DFT results

tetragonal MgNi8 [I4/mmm, No. 139] was studied in r²SCAN + spin-orbit coupling, where its μ₀M_spin equals 0.55 T.

Within r²SCAN + spin-orbit coupling, triclinic MgCr2F12 [P-1, No. 2] is found to have a μ₀M_spin of 0.13 T.

Within r²SCAN + spin-orbit coupling, Co5Ir2 [C2/m] is found to have a μ₀M_spin of 1.59 T.

monoclinic Cu3V4S8 [Cm, No. 8] was studied in r²SCAN + spin-orbit coupling, where its μ₀M_spin equals 0.32 T.

Fe3NiRh2 [Cmmm] was studied in r²SCAN + spin-orbit coupling, where its μ₀M_spin equals 1.88 T.

Within r²SCAN + spin-orbit coupling, CoRh4Ga5 [P4/mmm] is found to have a μ₀M_spin of 0.10 T.

monoclinic Cr3Te4 was studied in r²SCAN + spin-orbit coupling, where its μ₀M_spin equals 0.68 T. When it is measured, the saturation moment per atom is 0.986 μB (monoclinic).

Within r²SCAN + spin-orbit coupling, orthorhombic V6Mn5Co [Immm, No. 71] is found to have a μ₀M_spin of 0.10 T.